DFT results

Q: What does r2SCAN give for La2IrIn (P4/mmm)?
A: The hull distance is 107 meV/atom, the cohesive energy is 4.99 eV per atom, the density of states at the Fermi level is 0.65 per eV per atom, the band value of the electronic specific heat coefficient is 6.16 mJ/(mol K²), the crystal density is 8.92 g cm⁻³ and the E_form (SOC) is -0.632 eV per atom.

Task: estimate the r2SCAN result for orthorhombic In5Rh6Ca (Cmmm).
Answer: hull distance 0.0 meV/atom, cohesive energy 4.44 eV per atom, density of states at the Fermi level 0.22 per eV per atom, band value of the electronic specific heat coefficient 6.1 mJ/(mol K²) and crystal density 10.14 g cm⁻³

Task: estimate the r2SCAN result for rhombohedral Zn3CuMg2 (R-3m).
Answer: hull distance 0.0 meV/atom, cohesive energy 2.15 eV per atom, density of states at the Fermi level 0.22 per eV per atom, band value of the electronic specific heat coefficient 3.12 mJ/(mol K²) and crystal density 5.55 g cm⁻³

Task: estimate the r2SCAN result for orthorhombic Ga9Ru2La3 (Immm).
Answer: hull distance 63 meV/atom, cohesive energy 4.18 eV per atom, density of states at the Fermi level 0.25 per eV per atom, band value of the electronic specific heat coefficient 8.4 mJ/(mol K²) and crystal density 7.70 g cm⁻³

Task: estimate the r2SCAN result for monoclinic SnCuY2 (P21/m).
Answer: hull distance 75 meV/atom, cohesive energy 4.42 eV per atom, density of states at the Fermi level 0.45 per eV per atom, band value of the electronic specific heat coefficient 4.28 mJ/(mol K²), crystal density 6.04 g cm⁻³ and E_form (SOC) -0.577 eV per atom

Q: What does r2SCAN give for tetragonal Pt9ZrHf2 (P4/mmm)?
A: The hull distance is 8 meV/atom, the cohesive energy is 6.93 eV per atom, the density of states at the Fermi level is 0.05 per eV per atom, the band value of the electronic specific heat coefficient is 1.6 mJ/(mol K²), the crystal density is 18.89 g cm⁻³ and the E_form (SOC) is -1.105 eV per atom.

Task: estimate the r2SCAN result for Y8GeP3Se4 (R-3m).
Answer: hull distance 0.0 meV/atom, cohesive energy 5.52 eV per atom, density of states at the Fermi level 0.31 per eV per atom, band value of the electronic specific heat coefficient 11.7 mJ/(mol K²) and crystal density 5.19 g cm⁻³

Q: What does r2SCAN give for orthorhombic GaZnY (Imm2)?
A: The hull distance is 38 meV/atom, the cohesive energy is 3.45 eV per atom, the density of states at the Fermi level is 0.57 per eV per atom, the band value of the electronic specific heat coefficient is 3.99 mJ/(mol K²) and the crystal density is 6.18 g cm⁻³.

Task: estimate the r2SCAN result for tetragonal Sn2Zn2Eu (P4/nmm).
Answer: hull distance 13 meV/atom, cohesive energy 2.73 eV per atom, density of states at the Fermi level 0.20 per eV per atom, band value of the electronic specific heat coefficient 2.35 mJ/(mol K²), crystal density 7.30 g cm⁻³ and E_form (SOC) -0.397 eV per atom

Q: What does r2SCAN give for Nb3WMo2 (Imma)?
A: The hull distance is 10 meV/atom, the cohesive energy is 6.52 eV per atom, the density of states at the Fermi level is 0.56 per eV per atom, the band value of the electronic specific heat coefficient is 7.86 mJ/(mol K²), the crystal density is 10.83 g cm⁻³ and the E_form (SOC) is -0.094 eV per atom.

Q: What does r2SCAN give for orthorhombic RhCoSi (Cmcm)?
A: The hull distance is 35 meV/atom, the cohesive energy is 5.49 eV per atom, the density of states at the Fermi level is 0.55 per eV per atom, the band value of the electronic specific heat coefficient is 3.87 mJ/(mol K²) and the crystal density is 8.66 g cm⁻³.

Q: What does r2SCAN give for tetragonal CoMn2Cr (P4/mmm)?
A: The hull distance is 12 meV/atom, the cohesive energy is 3.83 eV per atom, the density of states at the Fermi level is 0.23 per eV per atom, the band value of the electronic specific heat coefficient is 2.20 mJ/(mol K²) and the crystal density is 7.28 g cm⁻³.

Task: estimate the r2SCAN result for rhombohedral GaAu4Cu2Sb (R-3m).
Answer: hull distance 125 meV/atom, cohesive energy 3.33 eV per atom, density of states at the Fermi level 0.30 per eV per atom, band value of the electronic specific heat coefficient 5.68 mJ/(mol K²), crystal density 13.33 g cm⁻³ and E_form (SOC) 0.026 eV per atom

Task: estimate the r2SCAN+rVV10 result for LaFe (R-3m).
Answer: hull distance 224 meV/atom, cohesive energy 4.35 eV per atom, density of states at the Fermi level 0.89 per eV per atom, band value of the electronic specific heat coefficient 4.18 mJ/(mol K²) and crystal density 6.64 g cm⁻³

Q: What does r2SCAN give for TiAgAu2 (P4/mmm)?
A: The hull distance is 68 meV/atom, the cohesive energy is 3.90 eV per atom, the density of states at the Fermi level is 0.53 per eV per atom, the band value of the electronic specific heat coefficient is 5.00 mJ/(mol K²), the crystal density is 13.25 g cm⁻³ and the E_form (SOC) is -0.315 eV per atom.

Q: What does r2SCAN give for cubic Sn6Ir7Y4 (Im-3m)?
A: The hull distance is 0.0 meV/atom, the cohesive energy is 5.82 eV per atom, the density of states at the Fermi level is 0.33 per eV per atom, the band value of the electronic specific heat coefficient is 13.3 mJ/(mol K²), the crystal density is 12.05 g cm⁻³ and the E_form (SOC) is -0.748 eV per atom.

Task: estimate the r2SCAN result for hexagonal Fe12La2Si7 (P-6).
Answer: hull distance 130 meV/atom, cohesive energy 4.83 eV per atom, density of states at the Fermi level 0.64 per eV per atom, band value of the electronic specific heat coefficient 31.7 mJ/(mol K²) and crystal density 6.44 g cm⁻³

Task: estimate the r2SCAN result for hexagonal CoHf2As2 (P63/mmc).
Answer: hull distance 84 meV/atom, cohesive energy 5.51 eV per atom, density of states at the Fermi level 0.26 per eV per atom, band value of the electronic specific heat coefficient 3.10 mJ/(mol K²), crystal density 11.11 g cm⁻³ and E_form (SOC) -0.865 eV per atom

Task: estimate the r2SCAN+rVV10 result for monoclinic AuCoTe4 (P2/m).
Answer: hull distance 6 meV/atom, cohesive energy 3.26 eV per atom, density of states at the Fermi level 0.25 per eV per atom, band value of the electronic specific heat coefficient 3.54 mJ/(mol K²), crystal density 8.38 g cm⁻³ and E_form (SOC) -0.124 eV per atom

Q: What does r2SCAN give for tetragonal Ru2FeScC (P4/mmm)?
A: The hull distance is 38 meV/atom, the cohesive energy is 6.04 eV per atom, the density of states at the Fermi level is 0.39 per eV per atom, the band value of the electronic specific heat coefficient is 4.60 mJ/(mol K²) and the crystal density is 8.09 g cm⁻³.

Task: estimate the r2SCAN result for Zr3TiRu4 (Pmmm).
Answer: hull distance 32 meV/atom, cohesive energy 6.59 eV per atom, density of states at the Fermi level 0.25 per eV per atom, band value of the electronic specific heat coefficient 4.72 mJ/(mol K²) and crystal density 9.06 g cm⁻³

Q: What does r2SCAN give for tetragonal GaRu3V2 (P4/mmm)?
A: The hull distance is 43 meV/atom, the cohesive energy is 5.61 eV per atom, the density of states at the Fermi level is 0.65 per eV per atom, the band value of the electronic specific heat coefficient is 9.12 mJ/(mol K²) and the crystal density is 9.83 g cm⁻³.

Q: What does r2SCAN give for cubic AlMg7 (Fm-3m)?
A: The hull distance is 36 meV/atom, the cohesive energy is 1.92 eV per atom, the density of states at the Fermi level is 0.39 per eV per atom, the band value of the electronic specific heat coefficient is 7.36 mJ/(mol K²) and the crystal density is 1.89 g cm⁻³.

Task: estimate the r2SCAN result for cubic PtCa3Ba (Pm-3m).
Answer: hull distance 32 meV/atom, cohesive energy 3.28 eV per atom, density of states at the Fermi level 0.62 per eV per atom, band value of the electronic specific heat coefficient 7.30 mJ/(mol K²), crystal density 3.93 g cm⁻³ and E_form (SOC) -0.463 eV per atom